We ran r²SCAN on GdCoC (P4_2/mmc, #131) and found that its formation energy per atom is -0.29 eV/atom.
We ran r²SCAN+rVV10 shifted to the HSE06 gap on RbLiNpBr5 (C2/c) and found that its refractive index in the long-wavelength limit is 1.70, its electronic part of the relative permittivity (ε_el) is 2.90, its refractive index at a wavelength of 589 nm is 1.73, its zero-frequency electronic birefringence Δn(0) is 0.033, its double refraction for 589 nm light is 0.037 and its Abbe's number is 36.
We ran r²SCAN on Sr2LuBiO6 (P21/c) and found that its volume is 14.5 Å3/atom.
We ran r²SCAN+rVV10 on Cs2Ga2P2S9 (Pmn2_1, #31) and found that its average Bader charge of Cs is 0.85 e, its average Bader charge of Ga is 1.30 e, its average Bader charge of P is 1.66 e and its average Bader charge of S is -0.84 e.
When gamma-Y2Si2O7 is calculated with r²SCAN, the lattice contribution to the thermal conductivity at 300 K, maximized over direction (Boltzmann equation, r2SCAN functional) is 6.59 W/mK.
When Fe3CuAl6 (P4/mmm, #123) is calculated with r²SCAN, the formation energy per atom is -0.25 eV/atom.
When SrTe2F10 (C2/c, #15) is calculated with r²SCAN+rVV10, the elastic stiffness C44 is 19.6 GPa, the elastic stiffness C55 is 21.4 GPa, the elastic stiffness C66 is 12.1 GPa, the elastic stiffness C15 is -2.2 GPa, the elastic stiffness C25 is -1.5 GPa and the elastic stiffness C35 is 8.4 GPa.
We ran r²SCAN+rVV10 on C3H16N6O2S3 (C2/c, #15) and found that its elastic stiffness C46 is -0.3 GPa.
When LaAgZn (Imm2, #44) is calculated with r²SCAN, the elastic shear modulus is 17.2 GPa, the elastic modulus (E) is 47.1 GPa, the Poisson's ratio ν is 0.37, the mass density is 7.42 g/cc, the bulk modulus is 59.4 GPa and the universal anisotropy index A^U is 0.46.
When Sr2(C2HO4)2(C2O4)·2H2O (P2_1/c, #14) is calculated with r²SCAN+rVV10, the electric field gradient V_zz at Sr is -3.59 ×10²¹ V/m², the EFG asymmetry (Sr) is 0.96, the unsigned quadrupole coupling constant (QCC) of Sr is 26.5 MHz and the highest nuclear quadrupole resonance frequency of strontium is 4.06 MHz.
When Pt2AuIn2 (Immm, #71) is calculated with r²SCAN, the ε_2^inter(3 eV) is 11 and the ε_2^inter(5 eV) is 7.7.
We ran HISS on a Pb_{Sn} center (5-fold site) in Sr2Rh4Sn3Sb (C222, #21) (substituted fraction x = 1/9) and found that its D(E) averaged from about 0.4 eV below to about 0.4 eV above E_F is 0.381 states/eV per atom.
We ran r²SCAN+rVV10 with HSE06 band edges on a N_{O} center in Pb2O3 (R-3, #148) (at the chemical potentials of the host's decomposition phases) (remark: further charges may be stable) and found that its formation energy for E_F in the middle of the band gap is 4.71 eV.
We ran r²SCAN on PdGaO2 (R-3m, #166) and found that its electric field gradient V_zz at Ga is 2.51 ×10²¹ V/m², its EFG asymmetry (Ga) is 0.00, its unsigned quadrupole coupling constant (QCC) of Ga is 10.4 MHz, its highest nuclear quadrupole resonance frequency of gallium is 5.19 MHz, its electric field gradient V_zz at O is 4.69 ×10²¹ V/m² and its EFG asymmetry (O) is 0.00.
When Cu3AsS4 (P-43m, #215) is calculated with r²SCAN, the mean Cu on-site force constant is 76 N/m, the mean As on-site force constant is 169 N/m and the mean S on-site force constant is 128 N/m.
When the interface of In0.4375Al0.5625P with Al0.6875Ga0.3125As, pseudomorphic on GaAs(001) is calculated with HSE06 + spin-orbit coupling, the barrier height for holes going from In0.4375Al0.5625P to Al0.6875Ga0.3125As is -0.442 eV, the calculated energy gap of In0.4375Al0.5625P is 2.177 eV and the calculated energy gap of Al0.6875Ga0.3125As is 1.954 eV.
When brownmillerite Sr2In2O5 (Ima2) is calculated with r²SCAN, the In–O nearest-neighbor distance is 2.03 Å and the Sr–O nearest-neighbor distance is 2.48 Å.
We ran PBEsol on Ni8AgAu3 (P-6m2) and found that its magnetic moment per atom is 0.28 μB/atom.
We ran r²SCAN+U on Mn3V(PO4)6 (R3, #146) and found that its log-log slope of magnetic moment versus volume is 0.23 and its bulk modulus is 72.1 GPa.
We ran HSEsol on the (110) facet of La4YCu5 (P4/mmm, #123) (5.0 Å thin film) and found that its E_vac − E_F is 2.76 eV.
When Si on Zr's site next to Y on Zr's site in monoclinic ZrO2 (P21/c) is calculated with HSE06 (remark: some electrons of Si_Zr–Y_Zr(-3) may be the host's own), the E(-/3-) - E_VBM is 5.07 eV and the E_CBM - E(-/3-) is 0.13 eV.
When a Zn_{Ge} center (site 1 of 3) in La2Cu4Ge3As (P4mm, #99) (substituted fraction x = 1/9) is calculated with r²SCAN, the energy of substitution is 0.71 eV.
When Hf2RhGe2 (C2/m) is calculated with r²SCAN, the volume is 17.2 Å3/atom.
When IrNiCu2 (P4mm) is calculated with PBEsol, the D(E) averaged from about 0.2 eV below to about 0.2 eV above E_F is 1.019 states/eV per atom, the mean carrier speed at the Fermi energy is 2.856 10⁵ m/s, the Hill shear modulus is 90.64 GPa, the E_VRH is 239.4 GPa, the elastic stiffness c11 is 366.0 GPa and the elastic stiffness c12 is 150.6 GPa.